DFT results

With r2SCAN+rVV10 with HSE06 band edges, we obtain for monolayer BiOI on TiN(100) (remark: this method failed a lab check: a barrier's change between two contacts, against spectra) a p-type SBH of 2.84 eV.